formula & space group & method & total magnetic moment [μB per formula unit] \\
\hline
RbLaReTcO$_6$ & C2/m & DFT-HSE06 & 0.00 \\